Computed values

* CsPuRuO6 (space group No. 2): r2SCAN hull distance 36 meV/atom, crystal binding energy relative to isolated atoms 5.01 eV atom⁻¹, volumetric mass density 6.45 g/cm^3, formation energy with SOC -2.037 eV atom⁻¹